DFT results

crystal & symmetry & method & result \\
\hline
Pt$_{12}$In$_3$Sn & P4/mmm, tetragonal & DFT (r2SCAN) & Fermi-level density of states g(E$_F$) in the presence of SOC 0.53 per eV per atom \\
K$_2$NaSnOF$_5$ & I4mm, tetragonal & SevenNet-l3i5 (machine-learned potential) & E$_f$ -2.6 eV per atom \\
Sr2SnSe3 & Immm & HSE06 + SOC & intrinsic thermopower at 900 K with a scattering rate proportional to the density of states -709 μV/K \\
Ba2TeCl2 & P-3m1 & DFT (PBEsol) & E$_f$ -2.3 eV per atom \\